Simulation summary

r2SCAN+rVV10 shifted to the HSE06 gap predicts that Ba₃Sr₃As₂P₄ (space group P-62m) has a calculated onset above band gap of 0.66 eV, an onset of direct absorption at 10 per μm of 2.08 eV, a direct absorption at 589 nm of 11 per μm and an efficiency of an ideal solar cell 0.5 μm thick by direct absorption of 17.6 %.

r2SCAN+rVV10 shifted to the HSE06 gap predicts that Ag₂PdAuCl₆ (space group P1) has a calculated onset above band gap of 0.04 eV, an onset of direct absorption at 10 per μm of 2.04 eV and an efficiency of an ideal solar cell 0.5 μm thick by direct absorption of 27.1 %.

r2SCAN+rVV10 shifted to the HSE06 gap predicts that C₉H₁₀N₄O₂S (space group P-1) has a calculated onset above band gap of 0.03 eV, an onset of direct absorption at 10 per μm of 2.32 eV, a direct absorption at 589 nm of 0.00 per μm and an efficiency of an ideal solar cell 0.5 μm thick by direct absorption of 19.7 %.

r2SCAN+rVV10 shifted to the HSE06 gap predicts that Li₃CeSc₂Te₆ (space group C2/m) has a calculated onset above band gap of 1.18 eV, an onset of direct absorption at 10 per μm of 2.86 eV, a direct absorption at 589 nm of 0.28 per μm and an efficiency of an ideal solar cell 0.5 μm thick by direct absorption of 11.6 %.

r2SCAN+rVV10 shifted to the HSE06 gap gives Ag₂ZnSiTe₄ (space group I-42m) a calculated onset above band gap of 0.05 eV, an onset of direct absorption at 10 per μm of 1.79 eV, a direct absorption at 589 nm of 9.9 per μm and an efficiency of an ideal solar cell 0.5 μm thick by direct absorption of 28.5 %.

r2SCAN+U shifted to the HSE06 gap gives Fe₁₅O₁₆ (space group C2/m) a calculated onset above band gap of 0.57 eV, an onset of direct absorption at 10 per μm of 2.85 eV, a direct absorption at 589 nm of 0.00 per μm and an efficiency of an ideal solar cell 0.5 μm thick by direct absorption of 9.0 %.

r2SCAN shifted to the HSE06 gap gives Ca3GaAs3 (space group Pnma) a calculated onset above band gap of 0.28 eV, an onset of direct absorption at 10 per μm of 2.46 eV, a direct absorption at 589 nm of 5.0 per μm and an efficiency of an ideal solar cell 0.5 μm thick by direct absorption of 24.1 %.

r2SCAN shifted to the HSE06 gap gives LiTlZnS₂ (space group I-4m2) a calculated onset above band gap of 0.16 eV, an onset of direct absorption at 10 per μm of 3.36 eV, a direct absorption at 589 nm of 0.00 per μm and an efficiency of an ideal solar cell 0.5 μm thick by direct absorption of 8.3 %.